Crystal, Space group, System, Functional, Volume [A^3/atom]
ordered Ta0.5Nb0.5S0.5Se1.5, "P-3m1, No. 164", at 8 GPa, rVV10, 19.8
Co2UN2, "Pmmn, No. 59", -, r²SCAN, 12.1